Computed values

| Compound | Space group | System | Functional | Remark | Result | lab value |
|---|---|---|---|---|---|---|
| B1 LiCl | - | r²SCAN-relaxed geometry | RPA | - | bulk modulus B 37 GPa | bulk modulus = 32.4 GPa |
| P-4m2 AlInAs2(001) [zincblende (100)] on I4/mmm PbF4(001) | - | - | r²SCAN+rVV10 with HSE06 band edges | - | valence band offset of the film with respect to the substrate 3.56 eV; conduction band offset of the film with respect to the substrate 1.21 eV | - |
| rhombohedral Ga7 La5 O21 Y2 | R3 | - | G0W0 with spin-orbit coupling | - | calculated E$_{g}$ 6.00 eV | - |
| rhombohedral Ga1 N1 Ti2 | R3m | - | HSE | without LO-TO splitting | highest phonon wavenumber at q = 0 (without LO–TO splitting) 612 cm⁻¹ | - |
| orthorhombic Ba2 Mn1 S3 | Cmcm | - | r²SCAN+rVV10 shifted to the HSE06 gap | - | real part of the refractive index for E ∥ a at 589 nm 2.33; index of refraction along b at a wavelength of 589 nm 2.23; real part of the refractive index for E ∥ c at 589 nm 2.28 | - |
| orthorhombic W$_{2}$C(010) on top of cubic LaZn(111) | - | - | r²SCAN+rVV10 | - | ideal work of separation 3.81 J/m2; shortest nearest-neighbor distance across the interface 2.09 Å; ΔΦ (film relative to the substrate) 1.31 eV | - |
| tetragonal Al2 Fe1 Pt9 | P4/mmm | - | r²SCAN | - | ρλ product along the least favorable axis 14.4 ×10⁻¹⁶ Ω m² | - |
| monoclinic Ag2 Au1 Ca1 | P2$_{1}$/c | - | r²SCAN | - | plasma frequency ω$_{p}$ 4.04 eV; √⟨v_F²⟩ 6.47 ×10⁵ m/s; ρ$_{0}$ × λ 20.4 ×10⁻¹⁶ Ω m²; ħω_p,min 3.46 eV; Drude plasma energy (maximum over directions) 4.75 eV; ρλ product along the best axis 14.9 ×10⁻¹⁶ Ω m² | - |
| CaScIn2 | P4/mmm | - | r²SCAN | - | Ca 3d partial density of states at the Fermi level per eV per Ca atom 0.29; Sc 3d partial density of states at the Fermi level per eV per Sc atom 0.95; In 5s partial density of states at the Fermi level per eV per In atom 0.035; In 5p partial density of states at the Fermi level per eV per In atom 0.29 | - |
| orthorhombic Ba1 Pt1 Sn2 | Cmcm | - | r²SCAN | - | mean atoms-in-molecules (AIM) basin volume for Ba 28.4 Å^3; mean atoms-in-molecules (AIM) basin volume for Pt 26.8 Å^3; mean atoms-in-molecules (AIM) basin volume for Sn 27.5 Å^3 | - |
| BaCuF5 | Imma | - | r²SCAN | - | electron DOS effective mass 10 m₀; N$_{C}$ (300 K) 7.9e+20 cm⁻³; separation between the lowest conduction band and the next one of the same spin 0.63 eV; hole effective mass m$_{h}$* 12 m₀; m*$_{DOS}$,h 13 m₀; valence band effective density of states N$_{v}$ at room temperature 1.2e+21 cm⁻³ | - |
| C10H10CdCl2N2S2 | Fdd2 | - | r²SCAN+rVV10 | - | calculated E$_{g}$ 2.83 eV | - |
| orthorhombic Ga2 Ge3 La3 | Cmcm | - | r²SCAN | - | electronic density of states at the Fermi level N(E$_{F}$) 0.31 per eV per atom | - |
| monoclinic Cu2 La8 Rh1 | C2/m | - | r²SCAN | - | imaginary part of the dielectric constant due to interband transitions at 0.5 eV 83; imaginary part of the dielectric constant due to interband transitions at 0.75 eV 62; imaginary part of the dielectric constant due to interband transitions at 1 eV 50; imaginary part of the dielectric constant due to interband transitions at 1.25 eV 43; imaginary part of the dielectric constant due to interband transitions at 1.5 eV 35; imaginary part of the dielectric constant due to interband transitions at 2 eV 22 | - |
| orthorhombic B1 Ni1 Ta1 | Pnma | double counting: fixed, bands: r2scan, kelvin: 600 | r²SCAN+DMFT at 600 K with a fixed double counting, paramagnetic | - | calculated paramagnetic-phase band gap from dynamical mean-field theory 0.0 eV; ratio of the DMFT effective mass to the band mass 1.09; DMFT electronic specific heat coefficient per formula unit 0.5 mJ/(mol K²); maximum persistent local moment μ$_{loc}$ (one Cartesian component, paramagnetic DMFT) 0.01 Bohr magnetons; maximum instantaneous local moment along a single axis (DMFT) 1.06 Bohr magnetons | - |
| orthorhombic In1 La3 Te6 | Cmc2$_{1}$ | - | r²SCAN+rVV10 | - | K/μ 2.21; v$_{l}$ 3.27 km/s; shear sound velocity 1.74 km/s; average sound speed v$_{avg}$ 1.94 km/s; characteristic Debye temperature Θ 174 K; κ$_{L}$,min 0.34 W/(m K) | - |
| tetragonal K2 O12 P4 Yb1 | I$\bar{4}$ | - | r²SCAN | - | average electron effective mass 0.57 m₀ | - |
| trigonal Ag1 I1 | P$\bar{3}$m1 | - | LDA | - | calculated E$_{g}$ 1.33 eV | Ag1 I1 (wurtzite, P63mc): band gap = 2.8 eV (300 K) |
| cubic Ag1 Ba1 Co1 H6 | F$\bar{4}$3m | - | r²SCAN-L | - | average electron effective mass 1.08 m₀ | - |
| cubic Ba3 O1 Si1 | Pm$\bar{3}$m | - | r²SCAN+rVV10 | - | plasma frequency ω$_{p}$ 0.41 eV; √⟨v_F²⟩ 3.26 ×10⁵ m/s | - |
| LiPd7 | Fm-3m | - | r²SCAN | - | elastic stiffness C11 206 GPa; elastic stiffness C12 138 GPa; elastic stiffness C44 84.0 GPa | - |
| orthorhombic Ga1 La2 Sb1 | Cmcm | 121Sb Mössbauer effect | r²SCAN+rVV10 | - | Sb isomer shift relative to InSb 1.03 mm/s; Sb quadrupole interaction eQV_zz 0.16 mm/s; V$_{zz}$ at the Sb nucleus -0.36 ×10²¹ V/m²; η$_{Q}$(Sb) 0.54 | - |
| cristobalite-type BAsO$_{4}$ | - | substitutional molybdenum on the arsenic site, growth conditions giving the lowest defect formation energy | r²SCAN with HSE06 band edges | - | formation energy ΔE$_{f}$ with the Fermi level at the center of the bandgap 1.19 eV | - |
| glassy 41.1HfO$_{2}$·18.5Al$_{2}$O$_{3}$·13.9Ta$_{2}$O$_{5}$·26.5SiO$_{2}$ | - | - | r²SCAN+rVV10 | a learned potential made the glass | mass per unit volume 6.078 g cm⁻³; modulus of elasticity in tension 112.538 GPa; mean cationic coordination number ⟨CN⟩ 5.215; average bond distance 1.928 Å; formation energy -3.259 eV/atom | - |
| VTaO4 | P21/c | (010) surface, 4.7 Å film | GAM | - | largest atomic spin magnetic moment 1.926 Bohr magnetons | - |
| tetragonal Al1 Ga1 Zr8 | P4/m | - | PET-OMat-S (machine-learned potential) | - | lowest zone-center optical phonon frequency (negative if imaginary) 75.38 cm⁻¹ | - |
| cubic LaH$_{2}$(111) on top of hexagonal MoTe$_{2}$(0001) | - | - | r²SCAN+rVV10 | this method failed a lab check: work of separation | ideal work of separation 0.921 J/m2 | - |
| orthorhombic Hg1 Mg1 S2 | Pmc2$_{1}$ | - | r²SCAN | - | ν of the strongest IR band 336 cm⁻¹; IR intensity of the most intense mode 256 km/mol; combined IR intensity of all vibrational modes 1470 km/mol; frequency of the highest polar LO mode 385 cm⁻¹ | - |
| tetragonal Ca1 Mg2 Si2 | I4/mmm | - | r²SCAN | - | average interband ε₂ between 800 and 2500 nm 6.3 | - |
| amorphous Hf89Ta11 oxide | - | - | r²SCAN | a learned potential made the glass | ε(0) 20.587 | - |
| trigonal Nb1 S8 Ta2 W1 | P3m1 | substitutional scandium on the tantalum site (site 2 of 2), sublattice concentration 1/6 | rVV10 | - | cell length a 3.349 Å; lattice constant c 24.64 Å; mean dopant–neighbour distance over the 6 closest atoms 2.568 Å; ΔV$_{atom}$/V$_{atom}$ 1.080 % | - |
| BaVO3 | Pm-3m | - | r²SCAN | - | closest V–O contact distance 1.97 Å; closest Ba–O contact distance 2.78 Å | - |